Simulation summary

According to DFT-PBEsol, InAgSTe in I2₁2₁2₁ has a unit cell volume (16 atoms) of 448.4 Å³ and a volume per atom of 28.03 Å³.
At the DFT-PBEsol level, ZrNb4Co in P4/mmm shows a cell volume V (6 atoms) of 101.1 Å³.
According to PET-MAD-S 1.6 (machine-learned potential), IrGa4Al in I4/mcm has a conventional cell volume (24 atoms) of 396.4 Å³.
According to DFT-PBEsol, D019 trititanium aluminide has a cell volume (Z = 2) of 128.7 Å³.
According to optB88-vdW, Cd₄CsP₂As in P4/mmm has a unit-cell volume of 215.8 Å³ and a number of formula units Z of 1.
According to DFT (r2SCAN), AgW₂Ta in Fm-3m has a unit cell volume (Z = 4) of 267.3 Å³.
At the rev-vdW-DF2 level, GaHgBr in P3m1 shows a unit cell volume of 90.19 Å³ and a number of formula units Z of 1.
According to PET-OMat-S (machine-learned potential), FeMnNbSc in F-43m has a unit cell volume (Z = 4) of 234.8 Å³.
According to revPBE, CdBi₂S₄ in C2/m has a conventional cell volume of 768.3 Å³, a number of formula units Z of 4 and a volume per atom of 27.44 Å³.
According to rigid-ion Morse (force field), Sn₂AlLiO₆ in R3 has a unit cell volume (hexagonal axes) of 316.7 Å³ and a number of formula units Z of 3.
At the SevenNet-0 (machine-learned potential) level, GaIn₃O₆ in R3 shows a conventional cell volume (hexagonal axes) of 372.4 Å³ and a number of atoms in the cell of 30.
According to hybrid DFT (HSE06), AlIn₄P₂Sb₃ in Cm has a volume of the conventional unit cell of 594.4 Å³, a number of formula units Z of 2 and a volume per atom of 29.72 Å³.
According to AM05, MgPb₂SSe₂ in Immm has a volume of the conventional unit cell of 309.5 Å³ and a number of atoms in the cell of 12.
At the DFT (r2SCAN) level, NiTc₂Hf₃ in P4/mmm shows a conventional cell volume (6 atoms) of 100.7 Å³.
At the PET-OMat-S (machine-learned potential) level, Mo₃Nb in P2₁/m shows a cell volume V of 134.0 Å³ and a number of atoms in the cell of 8.
At the DFT (r2SCAN) level, HfPd₂S₄ in I4₁/a shows a unit cell volume (Z = 4) of 500.1 Å³.